First-principles data

Crystal, Symmetry, Theory, Real dielectric function ε1(633 nm), ε″(633 nm)
Sc8AsP3Te3, R-3m, r²SCAN, 6.3, 7.7